DFT results

When vacancy-ordered double perovskite Cs2PtCl6 (+0.8% [110] uniaxial strain) is calculated with DFT-PBEsol, the strain energy is 0.045 meV atom⁻¹ and the uniaxial stress (tension positive) is 0.134 GPa.
We ran DFT-r2SCAN on monoclinic Ni3RhSi4 (space group Pm, monoclinic) and found that its elastic stiffness C46 is -5.9 GPa.
We ran DFT-r2SCAN on tetragonal Sc3RuPt2 (space group P4/mmm, tetragonal) and found that its shear modulus G is 64.8 GPa, its tensile modulus is 171 GPa, its Poisson's ratio is 0.32, its mass per unit volume is 10.1 g/cm^3, its hydrostatic bulk modulus is 155 GPa and its A^U is 0.07.
When monoclinic Zr2Ti2TeSSe6 (space group Pm, monoclinic) (m/n superlattice, m = 2, n = 2) is calculated with r2SCAN+D3(BJ), the mass per unit volume is 5.153 g/cm^3, the mean NN distance is 2.601 Å, the lattice parameter a is 6.373 Å, the length of lattice vector b is 3.677 Å, the lattice parameter c is 25.08 Å and the lattice angle β of the conventional cell is 90.00 degrees.
We ran DFT-PBEsol on rhombohedral Co3Pt2Fe3 (space group R-3m, rhombohedral) and found that its ΔEf is 0.04 eV per atom.
We ran DFT-r2SCAN on BaCoP (space group P21/c) and found that its volume is 23.6 Å3/atom.
We ran DFT-r2SCAN on Ba2CuO3 (space group Immm) (at 300 K) and found that its median free path of the heat carriers is 28 nm, its median heat-carrier speed is 2.5 km s⁻¹ and its median heat-carrier lifetime is 10 ps.
When NaMnO2 (space group P-1) (on the lattice of AgMnO2) is calculated with PBEsol+DMFT, the largest persistent d-electron local moment in the paramagnet is 3.871 Bohr magnetons and the instantaneous d-shell moment (maximum over sites) is 3.949 Bohr magnetons.
When monoclinic Sn2SiGe5 (space group Cm, monoclinic) (biaxial ε∥ = +3%, (001) plane) is calculated with DFT-r2SCAN, the lowest zone-center optical phonon frequency (negative if imaginary) is 53.69 cm-1.
When tetragonal NiCu2 (space group I4/mmm, tetragonal) is calculated with DFT-PBEsol, the electronic density of states near the Fermi level (within about 0.2 eV) is 0.671 states/eV per atom and the mean carrier speed at the Fermi energy is 4.394 10⁵ m/s.
We ran r2SCAN+rVV10 with HSE06 band edges on Os (10-10)/single-layer phosphorene (remark: the sheet didn't stay whole; this method failed a lab check: a barrier's change between two contacts, against spectra) and found that its Schottky barrier Φn is 0.803 eV and its Schottky barrier Φp is 0.715 eV.
When CuAu-ordered CuAlSe2 (space group P-4m2, tetragonal) is calculated with r2SCAN+SOC, the spin-splitting energy ΔE (VB) is 0.00 meV, the conduction-band spin splitting is 0.00 meV and the spin-splitting strength α in the conduction band is 0.06 eV Å.
We ran r2SCAN+rVV10 on a hexagonal CdS (11-20)/orthorhombic Ba2ZnAs2 (010) stack and found that its work of separation is 0.962 J/m2, its smallest cross-interface atomic separation is 2.79 Å and its interface dipole barrier is 2.92 eV.
We ran DFT-HSE06 on hexagonal Mn4NiC2As (space group P-6m2, hexagonal) (remark: doubtful; without LO-TO splitting) and found that its highest phonon wavenumber at q = 0 (without LO–TO splitting) is 517 cm-1.
We ran r2SCAN+rVV10 with HSE06 band edges on N on Se's site in SiSe2 (space group P21/c) (site 4e at 0.42 0.17 0.4) (remark: further charges may be stable) and found that its emission FWHM at room temperature for electron capture in charge state 0 is 0.31 eV.
We ran DFT-r2SCAN on trigonal Sc3InAl2N6 (space group P-3m1, trigonal) and found that its ΔEf is -1.49 eV per atom.